DFT results

Task: estimate the r2SCAN result for V₄Cr₃ (R-3m).
Answer: states at the Fermi level per eV per atom of its element (V 3d) 0.89 and states at the Fermi level per eV per atom of its element (Cr 3d) 0.65